DFT results

At the r2SCAN+rVV10 level, AgF12Ta2 [P-1, No. 2] (remark: the magnetic order is undecided) shows a net magnetic moment per f.u. of 1.00 μ_B.

At the r2SCAN level, Li2O8PbSrV2 [Pc, No. 7] shows a total magnetic moment of 0.00 μB/formula unit.

According to r2SCAN+U+rVV10, MnFeF4 [I41md] has a magnetic moment per formula unit of 0.00 μB.

At the r2SCAN level, KCr2O2N [R-3m] shows a magnetic moment of 0.00 μB/formula unit.

At the r2SCAN level, Ca3MgTiN4 [Pnna] shows a net magnetic moment per f.u. of 0.00 μ_B.

According to r2SCAN, Cu3F8Ge [C222, No. 21] has a net moment per formula unit of 1.00 μB.

At the PBEsol level, BaCrOS [P21/m, No. 11] shows a magnetic moment of 0.00 μB/formula unit.

According to r2SCAN+rVV10, CaCl6NaY [R3, No. 146] has a magnetic moment of 0.00 μB/formula unit.